Computed values

[PBEsol] CsNaHgS2 (I-4m2): cell volume = 270.4 Å³, number of atoms in the cell = 10
[PET-OMAD-S (machine-learned potential)] orthorhombic W6Nb3Mo3Pt4 (Fmm2): volume of the conventional unit cell (64 atoms) = 1005 Å³
[GAM] trigonal Ca3TiAl2O9 (P-3m1): volume of the conventional unit cell = 165.6 Å³, number of atoms in the cell = 15
[r2SCAN+rVV10] C6H11Cl13N2Zn6 (C2): unit cell volume = 2532 Å³, number of formula units Z = 4